Calculations on Ti<sub>2</sub>PtCu (space group P4mm) with LDA yield a unit-cell volume (4 atoms) of 57.02 Å³ and a volume per atom of 14.26 Å³.

Calculations on Heusler TiPd2Sn (space group Fm-3m) with MACE-MPA-0 (machine-learned potential) yield a volume of the unit cell (Z = 4) of 271.0 Å³.

With r2SCAN, we obtain for Sr<sub>2</sub>La<sub>2</sub>O<sub>5</sub> (space group R-3m) a conventional cell volume (hexagonal axes) of 460.1 Å³ and a number of formula units Z of 3.

Calculations on Mn(BF<sub>4</sub>)F (space group C2/c) with r2SCAN+U yield a conventional cell volume (28 atoms) of 367.1 Å³.